[the Bethe-Salpeter equation (on r²SCAN's bands)] CaBr2·2H2O (space group Pbcn): S_1 exciton binding energy (BSE) = 0.854 eV, offset above S_1 of the lowest singlet exciton that is not optically dark = 0.000 meV
[the Bethe-Salpeter equation (on r²SCAN's bands)] CdGa2SiN4 (space group R-3, no. 148), gap: HSE06: S_1 exciton binding energy (BSE) = 0.370 eV, energy offset ΔE of the lowest optically bright exciton from the lowest singlet state = 338 meV, offset above S_1 of the lowest singlet exciton that is not optically dark = 58 meV
[the Bethe-Salpeter equation (on r²SCAN's bands)] Y4In4O11 (space group P1, no. 1): S_1 exciton binding energy (BSE) = 0.312 eV, singlet–triplet energy gap ΔE_ST = 480.4 meV, lowest bright exciton oscillator strength for optimally polarised light = 3.2 per nm³, total oscillator strength of the lowest bright exciton = 1.05 per nm³, offset above S_1 of the lowest singlet exciton that is not optically dark = 0.000 meV, energy offset ΔE of the lowest optically bright exciton from the lowest singlet state = 0.000 meV
[the Bethe-Salpeter equation (on r²SCAN's bands)] HfTiSn2O6 (space group R3m, no. 160), gap: G0W0: S_1 exciton binding energy (BSE) = 0.362 eV, energy difference ΔE between the lowest bright exciton and the lowest singlet state = 0.000 meV, offset above S_1 of the lowest singlet exciton that is not optically dark = 0.000 meV, total oscillator strength of the lowest bright exciton = 0.15 per nm³, lowest bright exciton oscillator strength for optimally polarised light = 0.2 per nm³, singlet–triplet energy gap ΔE_ST = 45.4 meV
[the Bethe-Salpeter equation (on r²SCAN's bands)] Ga2C4As2N2H16Se7 (space group C2/c, no. 15): S_1 exciton binding energy (BSE) = 0.570 eV, offset above S_1 of the lowest singlet exciton that is not optically dark = 57 meV, singlet–triplet energy gap ΔE_ST = 237.1 meV
[the Bethe-Salpeter equation (on r²SCAN's bands)] β-NaFeO2-type MgSiN2: S_1 exciton binding energy (BSE) = 0.366 eV, offset above S_1 of the lowest singlet exciton that is not optically dark = 130 meV, energy offset ΔE of the lowest optically bright exciton from the lowest singlet state = 130 meV